First-principles data

Crystal, Theory, Remark, Schottky barrier Φ_p [eV]
crystalline CuNi on amorphous HfO2 with 7 O/nm² between them, r2SCAN with HSE06 band edges, a learned potential made the glass; doubtful, 1.856
"a-Al2O3 covered by crystalline Mo3Ta, with 4.5 interfacial O atoms per nm²", r2SCAN with HSE06 band edges, a learned potential made the glass; doubtful, 3.722
a-SiO2 covered by La3Pd, r2SCAN with HSE06 band edges, a learned potential made the glass; doubtful, 6.048
"a-ZrO2 covered by crystalline Ir3Ru, with 4.5 interfacial O atoms per nm²", r2SCAN with HSE06 band edges, a learned potential made the glass; doubtful, 2.574
a-Al2O3 covered by crystalline Zr3Cd, r2SCAN with HSE06 band edges, a learned potential made the glass; doubtful, 4.693
a-Al2O3 covered by AgAl, r2SCAN with HSE06 band edges, a learned potential made the glass; doubtful, 4.629
a-Al2O3 covered by crystalline Al3Tc, r2SCAN with HSE06 band edges, a learned potential made the glass; doubtful, 4.53
"a-HfSiO4 covered by crystalline Nb3MoC4, with 7 interfacial O atoms per nm²", r2SCAN with HSE06 band edges, a learned potential made the glass; doubtful, 4.012
"a-HfSiO4 covered by largely disordered PtTi, with 4.5 interfacial O atoms per nm²", r2SCAN with HSE06 band edges, a learned potential made the glass; doubtful, 4.422
"a-HfO2 covered by largely disordered BaNi, with 7 interfacial O atoms per nm²", r2SCAN with HSE06 band edges, a learned potential made the glass; doubtful, 4.576
a-ZrO2 covered by Al3Co, r2SCAN with HSE06 band edges, a learned potential made the glass; doubtful, 4.26
a-HfO2 covered by Sn3Al, r2SCAN with HSE06 band edges, a learned potential made the glass; doubtful, 4.051
"a-HfO2 covered by crystalline MoW, with 2 interfacial O atoms per nm²", r2SCAN with HSE06 band edges, a learned potential made the glass; doubtful, 3.878
tetragonal TlInSe2(110) covered by C15 YNi2(100), r2SCAN+rVV10 with HSE06 band edges, this method failed a lab check: a barrier's change between two metals on one substrate, 0.98
a-Al2O3 covered by BaHf, r2SCAN with HSE06 band edges, a learned potential made the glass; doubtful, 5.10
a-Al2O3 covered by Ni3Nb, r2SCAN with HSE06 band edges, a learned potential made the glass; doubtful, 3.989